* Cd2Mn3SSe4 in R3m, No. 160: MACE-MPA-0 (machine-learned potential) (remark: not the ground state) minimum optical phonon frequency ω_min at the Γ point (imaginary modes negative) 24.45 cm^-1
* strontium bismuth scandium oxide SrBi2Sc2O7 in R32, No. 155: DFT (r2SCAN) minimum optical phonon frequency ω_min at the Γ point (imaginary modes negative) -32.03 cm^-1, average electronic part of the relative permittivity 3.578, directionally averaged long-wavelength refractive index 1.891, ne − no -0.136
* Ta3V3CN2 in P3m1, No. 156: PET-OMAD-S (machine-learned potential) minimum optical phonon frequency ω_min at the Γ point (imaginary modes negative) 45.71 cm^-1
* zirconium nickel phosphide ZrNi2P2 in I4/mmm, No. 139, -1% biaxial strain in the (100) plane: CHGNet 0.3.0 (machine-learned potential) minimum optical phonon frequency ω_min at the Γ point (imaginary modes negative) 39.67 cm^-1
* lithium zirconium ruthenium antimonide LiZrRuSb in F-43m, No. 216: SevenNet-0+D3(BJ) (machine-learned potential) minimum optical phonon frequency ω_min at the Γ point (imaginary modes negative) 112.3 cm^-1
* AuPbBi intermetallic in F-43m, No. 216, on the lattice of AuSnBi: MACE-MPA-0 (machine-learned potential) minimum optical phonon frequency ω_min at the Γ point (imaginary modes negative) 72.19 cm^-1
* Cu4Ni2Sn3Sb3 in R32, +2% biaxial strain in the (11-20) plane: PET-OMat-S (machine-learned potential) minimum optical phonon frequency ω_min at the Γ point (imaginary modes negative) 64.03 cm^-1
* BiSbO4 in Cmc21, No. 36: DFT (r2SCAN) minimum optical phonon frequency ω_min at the Γ point (imaginary modes negative) 48.58 cm^-1, average electronic part of the relative permittivity 4.966, directionally averaged long-wavelength refractive index 2.228
* Au2In intermetallic in Cmcm, No. 63: HSE12 minimum optical phonon frequency ω_min at the Γ point (imaginary modes negative) -34.12 cm^-1
* YPt2Cu intermetallic in I4/mmm, No. 139: DFT-PBEsol minimum optical phonon frequency ω_min at the Γ point (imaginary modes negative) 97.91 cm^-1, 300 K lattice-scattering resistivity in the basal plane 9.856 micro-ohm cm, phonon-limited electrical resistivity ρc at 300 K 9.896 micro-ohm cm, EPC constant λ 0.191, mean free path le of conduction electrons at 300 K 15.87 nm
* cadmium tin zinc selenide Cd2Sn2ZnSe5 in R3m, No. 160: DFT (r2SCAN) minimum optical phonon frequency ω_min at the Γ point (imaginary modes negative) -29.78 cm^-1
* ZnGaSn intermetallic in Fmmm, No. 69: DFT-PBEsol minimum optical phonon frequency ω_min at the Γ point (imaginary modes negative) 20.47 cm^-1
* Ca2In2Bi3 intermetallic in C2/m, No. 12: DFT-PBEsol minimum optical phonon frequency ω_min at the Γ point (imaginary modes negative) 38.71 cm^-1
* lanthanum yttrium titanium oxide LaY2TiO in P4/mmm, No. 123: DFT-PBEsol minimum optical phonon frequency ω_min at the Γ point (imaginary modes negative) 100.4 cm^-1
* vanadium tungsten phosphide VWP2 in P-3m1, No. 164: hybrid DFT (HSE06) minimum optical phonon frequency ω_min at the Γ point (imaginary modes negative) 206.0 cm^-1
* LiLa2O3H in Immm, No. 71: DFT-PBEsol minimum optical phonon frequency ω_min at the Γ point (imaginary modes negative) 98.23 cm^-1
* C8O4Te2 in Pnnm, No. 58: HSE06+D3 minimum optical phonon frequency ω_min at the Γ point (imaginary modes negative) 27.80 cm^-1
* VNbWC3 in I4mm: DFT-PBEsol minimum optical phonon frequency ω_min at the Γ point (imaginary modes negative) 135.5 cm^-1
* calcium vanadium nickel arsenide CaVNiAs2 in I-4m2, No. 119: DFT-PBEsol minimum optical phonon frequency ω_min at the Γ point (imaginary modes negative) 121.4 cm^-1
* cubic Laves phase NbCo2, +2% uniaxial strain along [111]: SevenNet-0 (machine-learned potential) minimum optical phonon frequency ω_min at the Γ point (imaginary modes negative) 47.51 cm^-1
* ScIr2Ga intermetallic in Fm-3m, No. 225, +1% biaxial strain in the (110) plane: hybrid DFT (HSE06) minimum optical phonon frequency ω_min at the Γ point (imaginary modes negative) 156.2 cm^-1
* Sc3Hf2AlRh6 intermetallic in Immm, No. 71, -3.6% biaxial strain in the (010) plane, other dimensions held: DFT (r2SCAN) minimum optical phonon frequency ω_min at the Γ point (imaginary modes negative) 100.3 cm^-1
* mercury zinc sulfide HgZn4S5 in I-4m2, No. 119: DFT (r2SCAN) minimum optical phonon frequency ω_min at the Γ point (imaginary modes negative) 26.28 cm^-1, average electronic part of the relative permittivity 6.020, directionally averaged long-wavelength refractive index 2.454
* cesium potassium sodium antimonide CsKNaSb in P-3m1, No. 164: PET-OMat-S (machine-learned potential) minimum optical phonon frequency ω_min at the Γ point (imaginary modes negative) 31.68 cm^-1